Calculated properties

Within r2SCAN+rVV10, orthorhombic Y4GaTe3 (space group Cmmm, no. 65) is found to have an unscreened plasma frequency of 3.32 eV, a vF,rms of 6.20 ×10⁵ m/s, a bulk resistivity × electron mean free path of 28.4 ×10⁻¹⁶ Ω m², a lowest plasma frequency ωp of 3.24 eV, a maximum plasma frequency of 3.45 eV and a ρ × λ (best axis) of 26.4 ×10⁻¹⁶ Ω m².
tetragonal Ge9Sn (space group I-4, no. 82) ((001) biaxial strain, ε = -0.8%) was studied in r2SCAN meta-GGA, where its atomic volume equals 23.7 Å³ per atom.
tetragonal K2BaSbF (space group P4/mmm, no. 123) was studied in r2SCAN+rVV10, where its antimony 5p occupation number per atom equals 4.8, its occupied Sb 5p band center relative to the valence band maximum equals -0.99 eV, its fluorine 2p occupation number per atom equals 5.7 and its occupied F 2p band center relative to the valence band maximum equals -6.46 eV.
monoclinic Ni2PtCu2Ga2 (space group C2/m, no. 12) was studied in r2SCAN meta-GGA, where its shortest Ni–Ga distance equals 2.44 Å, its shortest Cu–Ga distance equals 2.49 Å and its shortest Pt–Ga distance equals 2.65 Å.
Within HSE06 hybrid DFT, Ba2MnSe4 (space group Fmmm) (remark: not the ground state) is found to have a total magnetic moment per atom of 0.00 Bohr magnetons per atom.
Holes in tetragonal Li2CaHfF8 (space group I-4, no. 82) was studied in HSE06 + SOC (remark: The holes are so heavy that they may hop rather than move in bands, which the calculation assumes), where its S at carrier concentration 1e+18 cm⁻³ and T = 900 K equals 902 μV K⁻¹, its S at carrier concentration 1e+19 cm⁻³ and T = 900 K equals 704 μV K⁻¹, its S at carrier concentration 1e+20 cm⁻³ and T = 900 K equals 505 μV K⁻¹ and its S at carrier concentration 1e+21 cm⁻³ and T = 900 K equals 306 μV K⁻¹.
The S(i) defect in tetragonal Zn2SeS (space group P-4m2, no. 115) was studied in r2SCAN with HSE06 band edges, where its donor level (+1/0) above Ev equals 0.53 eV, its transition level (0/−2) above Ev equals 2.68 eV and its transition level (0/−2) below Ec equals 0.07 eV.
tetragonal LaIr2SnGe (space group P4/nmm, no. 129) was studied in r2SCAN meta-GGA, where its optical dielectric constant (real part, 633 nm) equals -0.66 and its imaginary part of the dielectric constant at a wavelength of 633 nm equals 16.
Cu2PtBr6 (space group R-3) was studied in r2SCAN meta-GGA, where its r2SCAN band gap without spin-orbit coupling equals 0.80 eV.
tetragonal Li5PS (space group P4/mmm, no. 123) (under uniaxial strain of -0.8% in the [001] direction) was studied in DSH, where its calculated band gap equals 2.64 eV.
C6H8N2O (space group P21/c) was studied in HSE06 hybrid DFT, where its calculated band gap equals 4.27 eV.
ScZrB4 (space group P6/mmm) was studied in r2SCAN meta-GGA, where its elastic shear modulus equals 223 GPa, its Young's modulus equals 498 GPa, its Poisson's ratio equals 0.12, its density ρ equals 4.88 g/cm3, its bulk modulus of elasticity equals 217 GPa and its universal anisotropy equals 0.11.
cubic Sr3P2 (space group Ia-3, no. 206) was studied in r2SCAN+rVV10, where its average electron effective mass equals 0.29 m0.
rhombohedral Sr3P2S8 (space group R-3c, no. 167) (T = 300 K) was studied in r2SCAN+rVV10, where its a-axis phonon thermal conductivity κph equals 0.62 W/(m·K), its κL along b equals 0.62 W/(m·K) and its κph ∥ c equals 0.97 W/(m·K).
monoclinic Fe16SiC4 (space group C2/m, no. 12) was studied in r2SCAN meta-GGA, where its magnetic moment at the Si site equals -0.12 μB and its magnetic moment at the C site equals -0.16 μB.
monoclinic Tm(SO4)(OH) (space group P2_1/c, no. 14) was studied in r2SCAN meta-GGA, where its electron DOS mass mde equals 0.88 m0, its NC (300 K) equals 2.1e+19 cm^-3, its E_CB2 − E_CB1 equals 0.16 eV, its mh* equals 7.3 m0, its m*_DOS,h equals 6.1 m0 and its NV (300 K) equals 3.8e+20 cm^-3.
Within r2SCAN+U, monoclinic Sr3CuMnO6 (space group C2/c, no. 15) is found to have an atomic volume of 13.2 Å³ per atom.
tetragonal Pd5Zn4Al (space group P4/mmm, no. 123) was studied in SCAN+rVV10, where its electronic density of states near the Fermi level (within about 0.2 eV) equals 0.309 states/eV per atom.
Within r2SCAN meta-GGA, Mg6Ag5 (space group Immm) is found to have an average net Bader charge per Mg atom of 1.50 e and an average net Bader charge per Ag atom of -1.80 e.
Within r2SCAN meta-GGA, Ga3AlN4 (space group Cm) (at 600 K) is found to have a median free path ℓ of the phonons that carry heat of 210 nm, a median group velocity of heat-carrying phonons of 4.2 km/s and a median phonon scattering time for heat-carrying modes of 45 ps.
cubic FeS2(100)/cubic BeSe(100), coincidence cell 2 was studied in r2SCAN+rVV10, where its W_sep equals 1.01 J/m^2, its closest atomic contact across the interface equals 2.03 Å and its interface dipole barrier equals -0.334 eV.
Within r2SCAN meta-GGA, tetragonal FeCo3 (space group I4/mmm, no. 139) is found to have an unscreened free-carrier plasma energy ħω_p of 7.01 eV, a smallest principal Drude plasma energy ħω_p of 6.79 eV, an energy of the lowest-lying plasmon of 12.23 eV, a localized surface plasmon resonance quality factor −ε1/ε2 at 633 nm of 0.41, a solar absorptance αs (opaque) of 32 % and a visible light transmittance of a 10 nm film of 20 %.
U2Co3Ge (space group P63/mmc) was studied in r2SCAN meta-GGA, where its root-mean-square displacement of uranium along the c axis at 298 K equals 0.076 Å, its 298 K rms displacement ⟨u_⊥c²⟩^(1/2) of uranium atoms equals 0.066 Å, its root-mean-square displacement of cobalt along the c axis at 298 K equals 0.075 Å, its 298 K rms displacement ⟨u_⊥c²⟩^(1/2) of cobalt atoms equals 0.074 Å, its root-mean-square displacement of germanium along the c axis at 298 K equals 0.063 Å and its 298 K rms displacement ⟨u_⊥c²⟩^(1/2) of germanium atoms equals 0.068 Å.
Within r2SCAN meta-GGA, tetragonal Na4IrO4 (space group I4/m, no. 87) (T = 300 K) is found to have a lattice contribution to the thermal conductivity along a within one grain of size 100 nm of 3.5 W/(m·K), a lattice thermal conductivity κL of an individual 100 nm crystallite along the b axis of 3.5 W/(m·K) and a lattice contribution to the thermal conductivity along c within one grain of size 100 nm of 3.3 W/(m·K).
Interstitial F in amorphous Al3O3N (mean over sites, Fermi level at the valence band's top, against F2 molecules) was studied in HSE06 hybrid DFT (remark: this method failed its lab check in oxides; a learned potential made the glass), where its formation energy of the -1 charge state equals -0.60 eV.
trigonal La2SeS2 (space group P-3m1, no. 164) was studied in r2SCAN+rVV10, where its E above hull equals 34 meV per atom, its cohesive energy per atom equals 5.92 eV per atom and its density ρ equals 5.03 g/cm3.
The Ba 3d XPS peak of monoclinic Ba2VO4 (space group P2_1/c, no. 14) (reference: barium, in space group 229) was studied in r2SCAN meta-GGA, where its initial-state contribution to the binding energy shift equals -1.17 eV and its screening contribution to ΔEB equals 1.71 eV.
Within r2SCAN+D3(BJ), BaSnSeO6 (space group P312) is found to have an E_f of -1.72 eV per atom.
Within r2SCAN meta-GGA, a dilute Si impurity in monoclinic HfTa5C5 (space group C2/m, no. 12) is found to have a solution energy of Si of 3.10 eV, a silicon solution energy E_sol at saturation of 3.81 eV and a change in crystal volume on incorporating a single silicon impurity of 10.4 Å^3.
orthorhombic Y3GaO6 (space group Cmc2_1, no. 36) was studied in r2SCAN meta-GGA (remark: signs depend on the cell's orientation), where its Pockels coefficient r33 equals 1.77 pm/V, its Pockels coefficient r23 equals -1.12 pm/V, its Pockels coefficient r51 equals -0.90 pm/V, its Pockels coefficient r13 equals -0.82 pm/V and its Pockels coefficient r42 equals -0.65 pm/V.
wurtzite-derived ZnSiN2 (shear strain of +1.8% between the [100] and [010] directions) was studied in DD-RSH-CAM, where its threshold energy for strong absorption (10 per micrometer) equals 6.750 eV, its reflectance at 589 nm equals 11.88 %, its refractive index at 589 nm equals 2.052, its k (589 nm) equals 0.000, its refractive index at 193 nm equals 2.507 and its k (193 nm) equals 0.121. In the lab, ZnSiN2 (Pna21) shows a refractive index of 2.18 (film, at 676.4 nm, in the basal plane, TM guided mode, assumed to be n_y).
orthorhombic Ca2LaIr2 (space group Immm, no. 71) was studied in r2SCAN meta-GGA, where its unscreened plasma frequency equals 3.58 eV, its vF,rms equals 5.03 ×10⁵ m/s, its bulk resistivity × electron mean free path equals 21.2 ×10⁻¹⁶ Ω m², its lowest plasma frequency ωp equals 2.69 eV, its maximum plasma frequency equals 4.62 eV and its ρ × λ (best axis) equals 14.5 ×10⁻¹⁶ Ω m².